DFT results

[r²SCAN and r²SCAN+rVV10] Zn2GeTe4 in I-42m (remark: signs depend on the cell's orientation): Pockels tensor component r41 = 7.04 pm/V, Pockels tensor component r63 = 6.88 pm/V
[r²SCAN+rVV10] β-FeSe in P4/nmm, neutral missing Fe atom (v_Fe), Fe-rich conditions: unrelaxed defect formation energy = 0.61 eV
[r2SCAN] Ni3FeSe4 in P-43m: maximum atomic magnetic moment μ_max = 2.70 μB, volume magnetization μ0M = 0.01 T, spin polarization ratio at the Fermi energy (absolute value) = 75 %, energy by which FM order is favored over the best competing order = 10 meV per magnetic atom
[HSE06] HgZn2Ge3I12 in Pm: calculated smallest direct band-gap energy Eg,dir = 2.21 eV, calculated band gap with SOC = 1.58 eV
[r2SCAN] BaBi2O5 in Cmcm: DOS(EF) (with SOC) = 0.05 per eV per atom
[PBEsol] NaFeS3 in R-3: mean atomic volume = 18.6 Å3/atom
[r²SCAN, from the optical spectrum] Ti5CN4 in R-3m: free-carrier plasma frequency ωp = 6.51 eV
[r2SCAN] LiAuSb in F-43m: B0 = 62 GPa
[r2SCAN] Ga4As3Sb in Amm2: crystal density = 5.357 g/cc, average distance from each atom to its closest neighbor = 2.477 Å, lattice constant a = 4.099 Å, b lattice parameter = 8.192 Å, c-axis length = 11.55 Å, ⟨dNN⟩ (Ga site, 4-fold coordination) = 2.507 Å
[PET-OMat-S (machine-learned potential)] Hf4Zr2FeAs2 in Amm2: E_form = -0.61 eV atom⁻¹
[r2SCAN] CaCu4Sb2 in R-3m: CIELAB lightness = 75, CIELAB a* = 0.00, CIE 1976 b* coordinate = 3, CIELAB chroma C* = 3
[r2SCAN] Zr3Ru2Zn in P4/mmm: stiffness coefficient c11 = 291 GPa, stiffness coefficient c12 = 95.8 GPa, stiffness coefficient c13 = 111 GPa, stiffness coefficient c33 = 225 GPa, stiffness coefficient c44 = 70.8 GPa, stiffness coefficient c66 = 73.5 GPa
[r2SCAN] Y2Ni3Si5 in Ibam: crystal density = 5.52 g/cc, energy above the lowest-energy combination of other phases = -3 meV per atom, cohesive energy = 5.36 eV atom⁻¹, density of states at the Fermi energy = 0.25 per eV per atom
[r2SCAN] BaSr2Au4 in I-42d: occupation n_5p per Ba atom = 6.0, band center ε_5p − EF of occupied Ba states = -14.12 eV, occupation n_5d per Au atom = 9.9, band center ε_5d − EF of occupied Au states = -4.52 eV
[r²SCAN+rVV10] Mg2TeI2 in R-3m: E_form = -1.13 eV atom⁻¹
[r²SCAN+rVV10] trigonal silicon ditelluride (0001)/cubic aluminum arsenide (110) interface: closest atomic contact across the interface = 2.61 Å, dipole potential step across the interface = 0.19 eV
[HSE06] Na4FeIn3O8 in R-3m: calculated bandgap energy = 3.50 eV
[HSE06 + spin-orbit coupling] BaGa4O7 in Pmn21, n-type carriers: Seebeck coefficient (1e+18 cm⁻³ doping, 300 K) = -362 μV/K, Seebeck coefficient (1e+19 cm⁻³ doping, 300 K) = -176 μV/K, Seebeck coefficient (1e+20 cm⁻³ doping, 300 K) = -51 μV/K
[r2SCAN] Mg2CuGa3 in Pmm2: bare conduction-electron plasma energy Ep = 7.56 eV, smallest principal Drude plasma energy ħω_p = 5.81 eV, lowest plasmon energy = 13.40 eV, absorptance averaged over the solar spectrum in the opaque limit = 26 %, T_vis of a 10 nm film = 10 %, spectral width of the hyperbolic regime = 0.23 eV
[r2SCAN] CaMg6ZnO8 in P4/mmm: energy above the convex hull = 88 meV per atom, cohesive energy = 5.03 eV atom⁻¹, crystal density = 3.92 g/cc
[r²SCAN+U] PbFePuO5 in C2/c: energy above the convex hull = 133 meV per atom, crystal density = 7.83 g/cc
[HSE06] CuHg2AlTe4 in I-4: calculated smallest direct band-gap energy Eg,dir = 0.96 eV
[r2SCAN] CsAsSTe in R3m: crystal density = 4.960 g/cc, average distance from each atom to its closest neighbor = 2.919 Å, lattice constant a = 4.104 Å, c-axis length = 25.31 Å, ⟨dNN⟩ (As site, 6-fold coordination) = 2.794 Å
[r2SCAN] SrLaIn6 in Pmm2: optical reflectivity R at 450 nm = 63 %, optical reflectivity R at 550 nm = 63 %, optical reflectivity R at 633 nm = 63 %, optical reflectivity R at 650 nm = 63 %